Computed values

SrLu2H4O2 (I4/mmm) | DFT (r2SCAN) | total magnetic moment per formula unit 0.00 μB
Co5O8 (F-43m, #216) | MVS | total magnetic moment per formula unit 5.00 μB
Sn2Nb3Ti3 (R32, #155) | DFT (r2SCAN) (remark: the magnetic order is undecided) | total magnetic moment per formula unit 1.77 μB
NpCuRbS3 (Cmcm, #63) | DFT (r2SCAN) | total magnetic moment per formula unit 3.0 μB
Ga3V13 (Amm2, #38) | DFT (r2SCAN) | total magnetic moment per formula unit 0.00 μB
ZnFe2Zr2 (Immm, #71) | DFT (r2SCAN) | total magnetic moment per formula unit 0.00 μB
WIr2 (C2/c) | DFT (r2SCAN) | total magnetic moment per formula unit 0.00 μB
Eu2SiO4 (P21, #4) | DFT (PBE) | total magnetic moment per formula unit 14.0 μB
RhLa3Ge (Pnma, #62) | DFT (r2SCAN) | total magnetic moment per formula unit 0.79 μB
KAl(CO3)(OH)2 (Cmcm) | r2SCAN+rVV10 | total magnetic moment per formula unit 0.00 μB
RuSrBaO4 (I4mm, #107) | LAK | total magnetic moment per formula unit 2.00 μB
Sb5Se5S2 (C2/m, #12) | r2SCAN+D4 | total magnetic moment per formula unit 0.00 μB
spinel Cr2CdSe4 | SCAN | total magnetic moment per formula unit 6.00 μB
Nb4MgNa2O8 (P2/m, #10) | DFT (r2SCAN) | total magnetic moment per formula unit 0.00 μB
Sr2AgO3 (Immm) | DFT (r2SCAN) | total magnetic moment per formula unit 0.00 μB
KAsTeO6 (P312, #149) | r2SCAN+rVV10 | total magnetic moment per formula unit 0.00 μB